First-principles data

Ga₂AlAs₃ (gallium aluminum arsenide) (No. 44), carriers: electrons by HSE06 with spin-orbit coupling where it matters, at 300 K => conduction-band DOS effective mass from HSE06 0.09 m₀
CuAl₃As₂Te₂ (No. 115) by HSE06 with spin-orbit coupling where it matters, at 300 K => conduction-band DOS effective mass from HSE06 0.96 m₀
SrZnO₂ (strontium zinc oxide) (No. 62) by HSE06 with spin-orbit coupling where it matters, at 300 K => conduction-band DOS effective mass from HSE06 0.35 m₀
Cu₃PSe₂S₂ (No. 31) by HSE06 with spin-orbit coupling where it matters, at 300 K => conduction-band DOS effective mass from HSE06 1.48 m₀